In3AuSr3 (C2/m, No. 12); r2SCAN meta-GGA; energy of formation: -0.61 eV/atom
CdTl2GeSe4 (I-42m, No. 121); GGA-PBEsol; energy of formation: -0.40 eV/atom
LaKFr2Cl6 (Fm-3m, No. 225); r²SCAN+rVV10; energy of formation: -2.51 eV/atom
Zr2Na3ClO6 (Cm, No. 8); r2SCAN meta-GGA; energy of formation: -2.50 eV/atom